Calculated properties

## PrHg intermetallic (Pm-3m)
r²SCAN results
vibrational entropy at 50 K: 29.8 J/(mol K)
vibrational entropy at 100 K: 58.8 J/(mol K)
vibrational entropy at 200 K: 91.6 J/(mol K)
vibrational entropy at 298 K: 111.2 J/(mol K)
vibrational entropy at 600 K: 146.0 J/(mol K)
vibrational entropy at 1000 K: 171.4 J/(mol K)

## Pb$_4$ZrTi$_3$O$_{12}$ (lead zirconium titanium oxide) (I4mm)
r²SCAN results
constant-volume heat capacity at 50 K: 102 J/(mol K)
constant-volume heat capacity at 100 K: 206 J/(mol K)
constant-volume heat capacity at 200 K: 342 J/(mol K)
constant-volume heat capacity at 298 K: 406 J/(mol K)
constant-volume heat capacity at 600 K: 470 J/(mol K)
constant-volume heat capacity at 1000 K: 488 J/(mol K)

## CuMnTeS (R3m)
r²SCAN results
convex hull distance ΔE$_{hull}$: 77 meV per atom
cohesion energy: 3.62 eV per atom
DOS at E$_F$: 0.49 per eV per atom
bare linear specific-heat coefficient γ$_b$: 4.60 mJ/(mol K²)
density: 4.99 g cm⁻³
spin-orbit-corrected formation energy per atom: -0.527 eV per atom

## ordered In$_{1.75}$Ga$_{0.25}$O$_3$ (C2/c)
r²SCAN results
vibrational entropy at 50 K: 6.0 J/(mol K)
vibrational entropy at 100 K: 23.5 J/(mol K)
vibrational entropy at 200 K: 64.5 J/(mol K)
vibrational entropy at 298 K: 100.0 J/(mol K)
vibrational entropy at 600 K: 176.5 J/(mol K)
vibrational entropy at 1000 K: 238.0 J/(mol K)

## Ni$_5$Pd$_2$Pt$_5$ intermetallic (C2/m)
r²SCAN results
convex hull distance ΔE$_{hull}$: 50 meV per atom
cohesion energy: 5.05 eV per atom
DOS at E$_F$: 1.05 per eV per atom
bare linear specific-heat coefficient γ$_b$: 29.6 mJ/(mol K²)
density: 15.19 g cm⁻³
spin-orbit-corrected formation energy per atom: -0.058 eV per atom

## Mg$_3$HfNi$_8$Ga$_4$ intermetallic (Pm-3m)
r2SCAN, harmonic results
ratio of upper to lower edge energy of the lowest-energy phonon gap with the r2SCAN meta-GGA (taken as 1 if gapless): 1.39
r2SCAN-calculated energy of zero-point motion: 33.2 meV per atom
DFT (r2SCAN) vibrational entropy at T = 298 K: 515 J/(mol K)

## NiPt intermetallic (P2/m)
PBEsol+DMFT results
Sommerfeld coefficient γ: 17.046 mJ/(mol K²)
experiment: Pt0.5Ni0.5 (alloy, disordered fcc, Fm-3m): Sommerfeld coefficient 12.81 mJ/(mol K²) (polycrystal, disordered, low-temperature specific heat)

## TaCrSi (tantalum chromium silicide) (Pnma)
r²SCAN results
convex hull distance ΔE$_{hull}$: 0.0 meV per atom
cohesion energy: 5.82 eV per atom
DOS at E$_F$: 0.22 per eV per atom
bare linear specific-heat coefficient γ$_b$: 1.59 mJ/(mol K²)
density: 10.03 g cm⁻³
spin-orbit-corrected formation energy per atom: -0.453 eV per atom

## Ti$_4$Ir$_5$In intermetallic (P4/mmm)
r²SCAN results
convex hull distance ΔE$_{hull}$: 107 meV per atom
cohesion energy: 6.43 eV per atom
DOS at E$_F$: 1.01 per eV per atom
bare linear specific-heat coefficient γ$_b$: 23.9 mJ/(mol K²)
density: 13.7 g cm⁻³
spin-orbit-corrected formation energy per atom: -0.745 eV per atom

## NdRh3C (Pm-3m)
r²SCAN results
convex hull distance ΔE$_{hull}$: 0.0 meV per atom
DOS at E$_F$: 0.13 per eV per atom
bare linear specific-heat coefficient γ$_b$: 1.55 mJ/(mol K²)
density: 10.39 g cm⁻³

## RuS$_2$ (ruthenium sulfide) (Pnnm)
r²SCAN results
constant-volume heat capacity at 50 K: 4.8 J/(mol K)
constant-volume heat capacity at 100 K: 22.8 J/(mol K)
constant-volume heat capacity at 200 K: 51.0 J/(mol K)
constant-volume heat capacity at 298 K: 62.4 J/(mol K)
constant-volume heat capacity at 600 K: 71.4 J/(mol K)
constant-volume heat capacity at 1000 K: 73.5 J/(mol K)
experiment: RuS2 (pyrite type, Pa-3): heat capacity 62.2 J/(mol K) (298 K)

## BeZnGe$_2$As$_4$ (I-42m)
r²SCAN results
vibrational entropy at 50 K: 22.4 J/(mol K)
vibrational entropy at 100 K: 74.4 J/(mol K)
vibrational entropy at 200 K: 167.2 J/(mol K)
vibrational entropy at 298 K: 234.4 J/(mol K)
vibrational entropy at 600 K: 365.6 J/(mol K)
vibrational entropy at 1000 K: 465.6 J/(mol K)

## ScSbTe$_3$ (Pnma)
r2SCAN+rVV10 results
constant-volume heat capacity at 50 K: 61.0 J/(mol K)
constant-volume heat capacity at 100 K: 97.5 J/(mol K)
constant-volume heat capacity at 200 K: 116.5 J/(mol K)
constant-volume heat capacity at 298 K: 121.0 J/(mol K)
constant-volume heat capacity at 600 K: 123.5 J/(mol K)
constant-volume heat capacity at 1000 K: 124.5 J/(mol K)

## Cu$_{10}$Sn$_3$ with 6/20 of the Cu sublattice occupied by Pt and 1/6 of the Sn sublattice by Pb
r²SCAN results
remark: it fails the test of stability
(V$_{compound}$ − V$_{elements}$)/V$_{elements}$: -8.03 %
formation enthalpy: -0.175 eV/atom
energy relative to competing phases: 0.10 eV/atom

## La$_2$Cu$_3$AuAs$_4$ (lanthanum copper gold arsenide) (P-4m2)
r²SCAN results
convex hull distance ΔE$_{hull}$: 79 meV per atom
cohesion energy: 4.17 eV per atom
DOS at E$_F$: 0.15 per eV per atom
bare linear specific-heat coefficient γ$_b$: 3.5 mJ/(mol K²)
density: 8.32 g cm⁻³
spin-orbit-corrected formation energy per atom: -0.730 eV per atom

## a-S$_{0.73}$Te$_{0.2}$As$_{0.07}$
r2SCAN+rVV10 results
remark: a learned potential made the glass
S$_{vib}$(300 K): 4.39 k_B per atom
phonon zero-point energy: 36.0 meV per atom